Computed values

At the r2SCAN+U+rVV10 level, hexagonal Li2O2 [P63/mmc] shows a lattice thermal conductivity along the most conductive direction at 300 K (BTE, r2SCAN+U) of 8.40 W/m-K.

At the r2SCAN level, tetragonal Ru$_4$Pt$_2$Ga$_7$ [I4/mmm, #139] shows a ΔE$_f$ of -0.44 eV per atom.

At the HSE06 level, TlPbI3 [R-3] shows a wavenumber of the lowest-lying optical phonon at the Brillouin zone centre (negative if imaginary) of 21.00 cm⁻¹.

At the HSE06 level, monoclinic AgNb$_2$PS$_{10}$ [C2/c, #15] shows a calculated E$_g$ of 2.24 eV.

At the PET-OMAD-S (machine-learned potential) level, orthorhombic HfTa$_2$WC$_4$ [Pmm2, #25] shows a compression modulus of 296 GPa.

According to r2SCAN+U, triclinic Mn$_3$Cr$_2$Sn(PO$_4$)$_6$ [P1, #1] has a d ln M/d ln V of 0.22 and an incompressibility K of 137 GPa.

According to PBEsol, rhombohedral Zn$_3$Al$_4$Ga [R$\bar{3}$m, #166] (under +1.2% shear between [1$\bar{1}$00] and [11$\bar{2}$0]) has a density of states within about 0.2 eV of the Fermi energy of 0.346 states/eV per atom, an E$_{strain}$ of 0.063 meV/atom and a shear stress of 0.158 GPa.

According to PET-MAD-S 1.6 (machine-learned potential), Au2CuAs [P4/mmm] has a ΔE$_f$ of 0.15 eV per atom.

At the r2SCAN level, tetragonal Ba$_2$Pd$_4$AuSb$_3$ [P$\bar{4}$m2, #115] shows a plasma frequency ω$_p$ of 4.00 eV, a Fermi-surface rms average of v$_F$ of 5.59 ×10⁵ m/s, a ρλ of 18.1 ×10⁻¹⁶ Ω m², a minimum plasma frequency of 2.99 eV, a maximum Drude plasma frequency of 4.41 eV and a ρλ product along the best axis of 14.7 ×10⁻¹⁶ Ω m².

According to r2SCAN with HSE06 band edges, a nitrogen vacancy in monoclinic Li$_4$Ca$_2$MgSi$_2$N$_6$ [C2/m, #12] (crystallographic position 8j, x/a = 0.18, y/b = 0.14, z/c = 0.25) (remark: further charges may be stable) has a number of singly occupied orbitals in the +3 charge state of 0.00, a number of singly occupied orbitals in the +2 charge state of 1, a number of singly occupied orbitals in the +1 charge state of 0.00, a number of singly occupied orbitals in the 0 charge state of 1, a number of singly occupied orbitals in the -1 charge state of 0.00 and a number of singly occupied orbitals in the -3 charge state of 0.00.

As measured, BiF3 (phase not stated) has a refractive index of 1.74 (at 589 nm). According to r2SCAN shifted to the HSE06 gap, trigonal bismuth trifluoride [P$\bar{3}$c1, #165] has a long-wavelength refractive index of 1.88, an ion-clamped dielectric constant of 3.52, an index of refraction at 589 nm of 1.91, an optical birefringence (λ → ∞) of 0.009, a birefringence at a wavelength of 589 nm of 0.010 and an Abbe number of 42.

At the r2SCAN+rVV10 shifted to the HSE06 gap level, triclinic C$_{10}$H$_{10}$N$_4$ [P$\bar{1}$, #2] shows a refractive index at 589 nm for light polarized at 30° to a of 1.52, a refractive index n at 49° from [010] (λ = 589 nm) of 1.89 and a refractive index at 589 nm at 32° to the c axis of 2.20.